Simulation summary

compound & symmetry & system & method & result \\
\hline
trigonal Ga$_{2}$InAsSb$_{2}$ & P3m1, #156 & -4.5% isotropic strain within the (10$\bar{1}$0) plane & MACE-MPA-0 (machine-learned potential) & lowest optical phonon at the zone centre (negative if imaginary) 32.18 cm⁻¹ \\
tetragonal CoFeTa$_{4}$ & I422, #97 & - & r2SCAN meta-GGA & volume 15.4 Å³ per atom \\
triclinic VYbO$_{3}$ & P$\bar{1}$, #2 & - & r2SCAN+U & resistivity times mean free path along worst axis 190 ×10⁻¹⁶ Ω m²; spin polarisation of current 100 % \\
orthorhombic Ni$_{2}$Sc$_{3}$Si$_{2}$ & Pbcm, #57 & - & r2SCAN meta-GGA & plasma frequency 2.19 eV; rms Fermi velocity 1.91 ×10⁵ m/s; resistivity times mean free path 21.1 ×10⁻¹⁶ Ω m²; lowest plasma frequency 1.86 eV; highest plasma frequency 2.71 eV; resistivity times mean free path along best axis 15.3 ×10⁻¹⁶ Ω m² \\